DFT results

According to DFT (r2SCAN), Li4PdZrO6 (C2) has an energy above hull of 24 meV/atom, a cohesive energy of 4.94 eV/atom and a density of 4.64 g/cm³. At the DFT (r2SCAN) level, Ca3Ga2P4 (C2/c) shows an energy above hull of 0.0 meV/atom, a cohesive energy of 3.88 eV/atom and a density of 3.18 g/cm³. Experimentally, it has a density of 3.174 g/cm³ (monoclinic, single crystal, 200 K, X-ray density).